Calculated properties

Rb2HgU3Se8 in P1; r2SCAN+rVV10; rubidium 4p occupation number per atom 6.0; centre of gravity of the occupied Rb 4p states with respect to the top of the valence band -11.01 eV; mercury 5d occupation number per atom 10; centre of gravity of the occupied Hg 5d states with respect to the top of the valence band -5.57 eV; uranium 6d occupation number per atom 2.5; uranium 5f occupation number per atom 2.8
F$_8$MgMn$_2$Pb in Cmmm; r2SCAN+U; lead 6s occupation number per atom 1.9; centre of gravity of the occupied Pb 6s states with respect to the top of the valence band -5.22 eV; lead 6p occupation number per atom 0.6; centre of gravity of the occupied Pb 6p states with respect to the top of the valence band -4.75 eV; manganese 3d occupation number per atom 5.1; centre of gravity of the occupied Mn 3d states with respect to the top of the valence band -1.73 eV
Cd$_2$F$_9$K$_3$Zn in P-3m1; r2SCAN; potassium 3p occupation number per atom 6.0; centre of gravity of the occupied K 3p states with respect to the top of the valence band -11.30 eV; cadmium 4d occupation number per atom 9.9; centre of gravity of the occupied Cd 4d states with respect to the top of the valence band -5.46 eV; zinc 3d occupation number per atom 10; centre of gravity of the occupied Zn 3d states with respect to the top of the valence band -2.98 eV
Ga$_3$Pt$_2$Sr$_3$ in Cmcm; r2SCAN; platinum 5d occupation number per atom 9.2; platinum 5d band centre (filled states only, Fermi level at zero) -3.36 eV; gallium 4s occupation number per atom 1.5; gallium 4s band centre (filled states only, Fermi level at zero) -6.12 eV; gallium 4p occupation number per atom 2.5; gallium 4p band centre (filled states only, Fermi level at zero) -2.23 eV
KGdP2O7·2H2O in P21/c; r2SCAN; hydrogen 1s occupation number per atom 0.4; centre of gravity of the occupied H 1s states with respect to the top of the valence band -6.70 eV; phosphorus 3p occupation number per atom 1.1; centre of gravity of the occupied P 3p states with respect to the top of the valence band -4.86 eV; oxygen 2p occupation number per atom 5.0; centre of gravity of the occupied O 2p states with respect to the top of the valence band -2.72 eV
Pd$_2$SbTe$_2$ in C2/m; r2SCAN; tellurium 5s occupation number per atom 1.9; tellurium 5s band centre (filled states only, Fermi level at zero) -11.54 eV; tellurium 5p occupation number per atom 4.1; tellurium 5p band centre (filled states only, Fermi level at zero) -3.33 eV
CaPRbSe$_4$ in P2$_1$/m; r2SCAN+rVV10; rubidium 4p occupation number per atom 6.0; centre of gravity of the occupied Rb 4p states with respect to the top of the valence band -10.54 eV; phosphorus 3p occupation number per atom 3.0; selenium 4p occupation number per atom 4.8; centre of gravity of the occupied Se 4p states with respect to the top of the valence band -1.88 eV
UNi2B2C in I4/mmm; r2SCAN; uranium 6d occupation number per atom 2.6; uranium 6d band centre (filled states only, Fermi level at zero) -3.95 eV; uranium 5f occupation number per atom 2.8; uranium 5f band centre (filled states only, Fermi level at zero) -0.94 eV; nickel 3d occupation number per atom 8.7; nickel 3d band centre (filled states only, Fermi level at zero) -2.59 eV